ErIBr2 (C2/m) | r2SCAN+rVV10 | conventional cell volume: 582.2 Å³ | number of atoms in the cell: 16